First-principles data

At the r2SCAN + SOC level, tetragonal Fe3TaHf2 in P4/mmm shows a MCA constant of 2.16 MJ/m³ and a magnetocrystalline anisotropy energy of 0.41 meV per magnetic atom. At the r2SCAN + SOC level, orthorhombic FeAsS in Pmn21 shows a MCA constant of 0.24 MJ/m³ and a magnetocrystalline anisotropy energy of 0.065 meV per magnetic atom. According to r2SCAN + SOC, NbMn3Pd12 in P4/mmm has a MCA constant of 0.044 MJ/m³, a magnetocrystalline anisotropy energy of 0.022 meV per magnetic atom and a magnetic polarization J (spin only) of 0.69 T. According to r2SCAN + SOC, rhombohedral Cu2Ni3 in R-3m has a MCA constant of -0.48 MJ/m³, a magnetocrystalline anisotropy energy of -0.055 meV per magnetic atom and a magnetic polarization J (spin only) of 0.33 T. At the r2SCAN + SOC level, orthorhombic Zn7Co5Mg in Imm2 shows a MCA constant of 1.21 MJ/m³, a magnetocrystalline anisotropy energy of 0.26 meV per magnetic atom, a magnetocrystalline anisotropy field μ₀H_A of 6.3 T, a magnetic hardness parameter κ of 2.57, a theoretical (BH)_max of 46 kJ/m³ and a magnetic polarization J (spin only) of 0.48 T. According to r2SCAN + SOC, rhombohedral Fe3MnTi2 in R-3m has a MCA constant of 0.48 MJ/m³, a magnetocrystalline anisotropy energy of 0.061 meV per magnetic atom, a magnetocrystalline anisotropy field μ₀H_A of 1.2 T, a magnetic hardness parameter κ of 0.79, a theoretical (BH)_max of 192 kJ/m³ and a magnetic polarization J (spin only) of 0.98 T. At the r2SCAN + SOC level, VCo6Si in P4/mmm shows a MCA constant of 0.19 MJ/m³, a magnetocrystalline anisotropy energy of 0.015 meV per magnetic atom, a magnetocrystalline anisotropy field μ₀H_A of 0.55 T, a magnetic hardness parameter κ of 0.56, a theoretical (BH)_max of 153 kJ/m³ and a magnetic polarization J (spin only) of 0.88 T. According to r2SCAN + SOC, K4PtO4 in C2/m has a MCA constant of 2.59 MJ/m³ and a magnetocrystalline anisotropy energy of 2.7 meV per magnetic atom. According to r2SCAN + SOC, tetragonal Ir2RhNiCo4 in P4/mmm has a MCA constant of 21.5 MJ/m³, a magnetocrystalline anisotropy energy of 2.7 meV per magnetic atom, a magnetocrystalline anisotropy field μ₀H_A of 39 T, a magnetic hardness parameter κ of 3.77, a theoretical (BH)_max of 379 kJ/m³ and a magnetic polarization J (spin only) of 1.38 T. According to r2SCAN + SOC, tetragonal Mn3AsN in I4/mcm has a MCA constant of 0.26 MJ/m³ and a magnetocrystalline anisotropy energy of 0.037 meV per magnetic atom. At the r2SCAN + SOC level, orthorhombic CuFe5 in Cmmm shows a MCA constant of 0.12 MJ/m³, a magnetocrystalline anisotropy energy of 0.011 meV per magnetic atom, a magnetocrystalline anisotropy field μ₀H_A of 0.14 T, a magnetic hardness parameter κ of 0.17, a theoretical (BH)_max of 225 kJ/m³ and a magnetic polarization J (spin only) of 2.23 T. At the r2SCAN + SOC level, rhombohedral Fe8Hf3Sc in R3m shows a MCA constant of 0.91 MJ/m³, a magnetocrystalline anisotropy energy of 0.12 meV per magnetic atom, a magnetocrystalline anisotropy field μ₀H_A of 2.4 T, a magnetic hardness parameter κ of 1.11, a theoretical (BH)_max of 184 kJ/m³ and a magnetic polarization J (spin only) of 0.96 T.